formula, space group, system, method, result
tetragonal Ga₂AlAs₃, I4̄m2, +1.2% biaxial strain parallel to (001), PET-OMat-S (machine-learned potential), lowest optical phonon at the zone centre (negative if imaginary) 74.50 cm⁻¹
tetragonal CoPdCu₂N, P4/mmm, -1.5% biaxial strain parallel to (001), PET-OMat-S (machine-learned potential), lowest optical phonon at the zone centre (negative if imaginary) 127.2 cm⁻¹
monoclinic LaSe₂, C2/m, -, PET-OMat-S (machine-learned potential), lowest optical phonon at the zone centre (negative if imaginary) 52.92 cm⁻¹
AgCuTl2S4, I-42m, +2.4% biaxial strain in the (001) plane, PET-MAD-S 1.6 (machine-learned potential), lowest optical phonon at the zone centre (negative if imaginary) 47.85 cm⁻¹
CaNi2GaSi, I4mm, -, DFT-HSE06, lowest optical phonon at the zone centre (negative if imaginary) 99.92 cm⁻¹
tetragonal V₂Sn, I4/mmm, pressurized to 9 GPa, DFT-PBEsol, lowest optical phonon at the zone centre (negative if imaginary) 199.1 cm⁻¹
monoclinic HgZn₃S₂Se₂, Pm, under uniaxial strain of +3% in the [100] direction, DFT-r2SCAN, lowest optical phonon at the zone centre (negative if imaginary) 31.94 cm⁻¹
ScInPbCl6, P312, on the lattice of ScInPbBr6, PET-OMat-S (machine-learned potential), lowest optical phonon at the zone centre (negative if imaginary) -30.29 cm⁻¹
tetragonal Ca₄AsSbO, I4mm, -0.8% biaxial strain parallel to (100), DFT-r2SCAN, lowest optical phonon at the zone centre (negative if imaginary) 92.06 cm⁻¹
CaCu2Se2, P-3m1, -, DFT-HSE06, lowest optical phonon at the zone centre (negative if imaginary) 58.28 cm⁻¹
cubic TiCr₂, Fd3̄m, -3% biaxial strain parallel to (001), DFT-HSE06, lowest optical phonon at the zone centre (negative if imaginary) 238.7 cm⁻¹
monoclinic Pb₃ZnTe₄, C2/m, -, GFN1-xTB (tight binding), lowest optical phonon at the zone centre (negative if imaginary) 54.35 cm⁻¹
B7N5P2, I-4m2, at 20 GPa, DFT-r2SCAN, lowest optical phonon at the zone centre (negative if imaginary) 226.5 cm⁻¹; mean lattice thermal conductivity at 300 K 271.5 W/(m K); lattice thermal conductivity across the c axis at 300 K 327.9 W/(m K); mean lattice thermal conductivity at 300 K with a single isotope of each element 311.8 W/(m K)
Ca2Rh3Cd, R-3m, -, DFT-r2SCAN, lowest optical phonon at the zone centre (negative if imaginary) 64.43 cm⁻¹
RbK5P2, P3m1, -0.75% biaxial strain in the (0001) plane, Hartree-Fock, lowest optical phonon at the zone centre (negative if imaginary) 50.90 cm⁻¹
Sc2ZnGeO6, R3, -, DFT-r2SCAN, lowest optical phonon at the zone centre (negative if imaginary) 105.0 cm⁻¹